With r2SCAN, we obtain for AgGe₂AsS₆ (space group C2/c) a nearest neighbours (Ge–S) of 2.22 Å, a nearest neighbours (As–S) of 2.31 Å and a nearest neighbours (Ag–S) of 2.44 Å.

With PBEsol+DMFT at 600 K with a fixed double counting, paramagnetic, we obtain for Co₂ZnSi (space group P4/mmm) a paramagnet's gap by DMFT of 0.0 eV, a mass enhancement by DMFT of 1.50, an electronic heat capacity coefficient γ by DMFT, per formula unit of 8.6 mJ/(mol K²), a largest instantaneous local moment along one axis by DMFT of 1.32 μB and a lasting local moment by DMFT of 0.20 μB.

With r2SCAN, we obtain for thortveitite-type cadmium pyroarsenate an energy above hull of 7 meV/atom, a cohesive energy of 3.94 eV/atom and a density of 5.34 g/cm³.

With r²SCAN+U+rVV10, we obtain for Cs₃HgMn₂Cl₉ (space group R3̄m) a volume of 28.1 Å³/atom.

Calculations on YCuZrS₄ (space group Imma) (300 K) with r2SCAN yield a median free path (heat carriers) of 58 nm, a median speed (heat carriers) of 2.6 km/s and a median lifetime (heat carriers) of 19 ps.

With r²SCAN+rVV10, we obtain for ordered InAs₀.₇₅P₀.₂₅ (space group P4̄3m) a mean electron effective mass of 0.03 m_e.

Calculations on the Ti_Hf-Nᵢ associate in monoclinic hafnia (space group P2₁/c) with HSE06 (remark: a lower state of Ti_Hf–N_i(-4) may be missing; Ti_Hf–N_i can rearrange into a lower defect) yield a net spin moment (charge -4) of 1 μB.

Calculations on CdTeSe₂ (space group C2/m) with rVV10 yield a calculated band gap of 0.00 eV.

Calculations on SrNiSn2Si (space group I4mm) with PBEsol yield a lowest optical phonon at the zone centre (negative if imaginary) of 99.55 cm⁻¹.

Calculations on Mg₂Cu₂Ge (space group C2/c) with r2SCAN yield an absorption of a small sphere in water (400 to 700 nm) of 13 μm²/μm³ and an absorption of a small sphere in water (700 to 1350 nm) of 4.9 μm²/μm³.

With r2SCAN, we obtain for Nd3B2N4 (space group Immm) an absorption of a small sphere in water (400 to 700 nm) of 9.6 μm²/μm³ and an absorption of a small sphere in water (700 to 1350 nm) of 12 μm²/μm³.

Calculations on Y₂IrCuGa₄ (space group Amm2) with r2SCAN yield a mean Bader basin volume (Y) of 15.3 Å³, a mean Bader basin volume (Ir) of 24.4 Å³, a mean Bader basin volume (Cu) of 16.7 Å³ and a mean Bader basin volume (Ga) of 17.9 Å³.

With PET-OMat-S (machine-learned potential), we obtain for MgHgZn₂Se₄ (space group R3m) a lowest optical phonon at the zone centre (negative if imaginary) of 26.52 cm⁻¹, a mean lattice thermal conductivity at 300 K of 1.871 W/(m K), a lattice thermal conductivity across the c axis at 300 K of 2.533 W/(m K), a lattice thermal conductivity along the c axis at 300 K of 0.547 W/(m K) and a mean lattice thermal conductivity at 300 K with a single isotope of each element of 1.921 W/(m K).

Calculations on TiPt2Al2 (space group Pmmn) with r2SCAN yield a formation energy of -0.99 eV/atom.

With r2SCAN, we obtain for Ag₂HgGeSeS₃ (space group Cm) an electrons per atom (filled shells, Ag 4d) of 9.8, a band centre from the valence band top (filled shells, Ag 4d) of -3.20 eV, an electrons per atom (filled shells, Hg 5d) of 10, a band centre from the valence band top (filled shells, Hg 5d) of -6.79 eV, an electrons per atom (filled shells, Ge 4s) of 1.2 and a band centre from the valence band top (filled shells, Ge 4s) of -10.46 eV.

Calculations on SrCdAsF (space group P4/nmm) with r2SCAN yield an energy above hull of 25 meV/atom, a cohesive energy of 3.71 eV/atom and a density of 5.76 g/cm³.